Simulation summary

Au1 Pd6 Sb2 (C2/m, no. 12), neutral vacancy on the antimony sublattice (V<sub>Sb</sub>), 36-atom supercell, referenced to the pure elements by DFT (PBEsol) => formation energy 2.4 eV
K2Tc(BO3)2 (R-3m) by DFT (r2SCAN) => density 3.66 g/cm³, cohesive energy 5.62 eV/atom
alpha-alumina (R-3c, no. 167), nitrogen–zinc defect pair (N<sub>O</sub>–Zn<sub>Al</sub>) by PBE0 => transition level above valence band (+2/0) 2.04 eV, transition level above valence band (0/-1) 2.43 eV, transition level above valence band (-1/-2) 4.16 eV
In18Mo2ReO36 (P-3) by DFT (r2SCAN) (remark: the magnetic order is undecided) => magnetic moment 0.0 μB per atom
TlRuO3 (R-3) by r2SCAN+rVV10 => electrons per atom (filled shells, Tl 6s) 1.7, band centre from the valence band top (filled shells, Tl 6s) -3.97 eV, electrons per atom (filled shells, Tl 6p) 0.7, band centre from the valence band top (filled shells, Tl 6p) -3.92 eV, electrons per atom (filled shells, Ru 4d) 5.6, band centre from the valence band top (filled shells, Ru 4d) -4.58 eV
Mg2 N1 Sn1 (P6<sub>3</sub>/mmc, no. 194) by DFT (r2SCAN) => unscreened plasma energy of free electrons 6.18 eV, least unscreened plasma energy over polarisations 1.96 eV, lowest plasmon 10.64 eV, plasmonic quality −ε1/ε2 at 633 nm 0.97, sunlight absorbed by an opaque piece 38 %
Bi1 Cr1 F6 (R-3, no. 148) by TM (remark: doubtful: it includes the strain energy of another functional's geometry) => formation energy -2.6 eV per atom
Al2 Bi1 P1 (I-42d, no. 122) by r2SCAN+rVV10 and r2SCAN => elastic constant (C11) 100 GPa, elastic constant (C12) 48.1 GPa, elastic constant (C13) 50.6 GPa, elastic constant (C33) 98.2 GPa, elastic constant (C44) 49.1 GPa, elastic constant (C66) 46.9 GPa
film of hexagonal Tb(0001) on triclinic HfZrO<sub>4</sub>(110) [baddeleyite (110)] by r2SCAN+rVV10 => shortest distance across 2.21 Å, interface dipole 1.09 eV
B2 nickel monoaluminide, Au in dilute solid solution by DFT (r2SCAN) (remark: it replaces Ni) => heat of solution at saturation 0.37 eV, change of volume 8.9 Å³ per solute atom, strongest binding with a neighbouring vacancy 0.10 eV
As1 Ni1 Te1 (Pmn2<sub>1</sub>, no. 31), same cell size and shape as NiAsSe by SevenNet-l3i5 (machine-learned potential) => lowest optical phonon at the zone centre (negative if imaginary) 87.74 cm⁻¹
Mn3 O7 P1 (R3m, no. 160) by DFT (r2SCAN) => density of states within about 0.4 eV of the Fermi level 0.304 states/eV per atom, spin polarisation near the Fermi level 100 %, largest spin moment on one atom 3.717 μB
calcium metagermanate wollastonite, chlorine incorporated on the oxygen sublattice (Cl<sub>O</sub>), Wyckoff 2i, x = 0.23, y = 0.64, z = 0.54, growth conditions giving the defect its lowest formation energy by r2SCAN with HSE06 band edges => formation energy with Fermi level at valence band top (charge +1) -1.71 eV, formation energy with Fermi level at valence band top (charge 0) 2.08 eV, formation energy with Fermi level at valence band top (charge -1) 5.55 eV
tungsten trioxide (P-42<sub>1</sub>m, no. 113) by DFT (r2SCAN) => hole mass (in the ab plane) 34 m_e, hole mass (along c) 0.90 m_e
zinc sulfide (P6<sub>3</sub>mc, no. 186) by DFT (r2SCAN) => electron Frohlich coupling 0.525, electron polaron binding 22 meV, electron polaron mass 0.21 m_e
NH<sub>4</sub>La(C<sub>2</sub>O<sub>4</sub>)<sub>2</sub> (P2<sub>1</sub>/c, no. 14) by r2SCAN+rVV10 => field gradient Vzz (N) 0.78 ×10²¹ V/m², field gradient's asymmetry (N) 0.49, quadrupole coupling size (N) 0.388 MHz, highest NQR line (N) 0.338 MHz, field gradient Vzz (La) 9.73 ×10²¹ V/m², field gradient's asymmetry (La) 0.33